First-principles data

* Mg6ZnO7 [R-3m]: DFT-PBEsol compression modulus 164 GPa
* hexagonal Sr4OCl6 [P63mc]: DFT-r2SCAN compression modulus 39 GPa
* rhombohedral Zr3Sc4RbN8 [R-3m]: DFT-r2SCAN compression modulus 180 GPa
* monoclinic Al4MnZnSe8 [C2]: DFT-r2SCAN compression modulus 42 GPa
* trigonal Cr2BiTlO8 [P-3]: DFT-r2SCAN compression modulus 15 GPa
* Y4PtSeS2 [P2/m]: DFT-r2SCAN compression modulus 80 GPa
* ScSe3 [Cmcm]: r²SCAN+rVV10 compression modulus 60 GPa
* tetragonal Al5Ni2Sc [I4/mmm]: DFT-r2SCAN compression modulus 116 GPa
* monoclinic Rh2PdTe6 [C2/m]: r²SCAN+rVV10 compression modulus 81 GPa
* hexagonal In3PdIrTi3 [P-6]: SevenNet-l3i5 (machine-learned potential) compression modulus 95 GPa
* orthorhombic RhFe2BO6 [P212121]: r²SCAN+U compression modulus 207 GPa
* trigonal Mg2SrAs2 [P-3m1]: r²SCAN+rVV10 compression modulus 53 GPa
* tetragonal RhLa5Te4 [I4/mmm]: r²SCAN+rVV10 compression modulus 56 GPa
* monoclinic ordered Hf0.5Ti0.5I3 [C2/m]: r²SCAN+U+rVV10 compression modulus 12 GPa
* ZrCoSn [P-62m]: DFT-r2SCAN compression modulus 141 GPa
* hexagonal ordered BaCuSb0.5As0.5 [P-6m2]: r²SCAN+rVV10 compression modulus 55 GPa
* orthorhombic In2YLa3 [Pmc21]: DFT-r2SCAN compression modulus 43 GPa
* orthorhombic CdRbAs [Pnma]: r²SCAN+rVV10 compression modulus 39 GPa